DFT results

CuGdO2 [R-3m, No. 166], temperature: 300
functional: Boltzmann equation in PET-OMat, on a structure that the potential relaxed and DFT didn't
mean width of the phonons, as a share of their frequency, at 300 K by the Boltzmann equation in a learned potential: 2.97 %
share of the lattice thermal conductivity that is tunnelling between modes at 300 K by the Boltzmann equation in a learned potential: 0.83 %
share of the heat-carrying phonons' scattering that is by four-phonon collisions at 300 K by the Boltzmann equation in a learned potential: 17.0 %
free path beyond which half of the heat is carried at 300 K by the Boltzmann equation in a learned potential: 138.4 nm